According to r2SCAN+U, CoSO4 [Pmn21] has a paramagnetic Curie–Weiss temperature of -33 K. When CoSO4 (phase not stated) is measured, the Curie-Weiss temperature is -29.9 K.
At the r2SCAN+U level, potassium nickel phosphate [No. 148] shows a paramagnetic Curie–Weiss temperature of -21 K.
At the r²SCAN level, 6H-strontium manganite shows a paramagnetic Curie–Weiss temperature of -403 K.
According to r2SCAN+U, AgW(PO4)2 [C2/m] has a paramagnetic Curie–Weiss temperature of 1.7 K.
According to r²SCAN, LiHgPd2F8 [C2/m] has a paramagnetic Curie–Weiss temperature of 203 K.
At the r2SCAN+rVV10 level, RbGdCdSe₃ [No. 63] shows a paramagnetic Curie–Weiss temperature of -8.1 K.
According to r2SCAN+U+rVV10, Mn(OH)Br [No. 12] has a paramagnetic Curie–Weiss temperature of -9.5 K.
According to r2SCAN+U, GdNi(SO₄)(OH)₃ [No. 62] has a paramagnetic Curie–Weiss temperature of -5.1 K.
According to r2SCAN+U, CaLa₂MoO₆ [No. 14] has a paramagnetic Curie–Weiss temperature of -4.4 K.
At the r²SCAN level, K₃ReClF₆ [No. 127] shows a paramagnetic Curie–Weiss temperature of -1.3 K.
According to r2SCAN+U, GdCu(SeO₃)₂Cl [No. 2] has a paramagnetic Curie–Weiss temperature of 1.3 K.
At the r2SCAN+U level, CuVO₃F [No. 2] shows a paramagnetic Curie–Weiss temperature of -6.1 K.
At the r2SCAN+rVV10 level, C₂₂H₂₄CuN₆O₁₀ [No. 2] shows a paramagnetic Curie–Weiss temperature of -0.24 K.
At the r2SCAN+U level, Cs₄CaNi₃F₁₂ [No. 166] shows a paramagnetic Curie–Weiss temperature of 13 K.
At the r²SCAN level, hexagonal gadolinium chloride shows a paramagnetic Curie–Weiss temperature of 3.8 K. Measurements on it find a Curie-Weiss temperature of 2.6 K.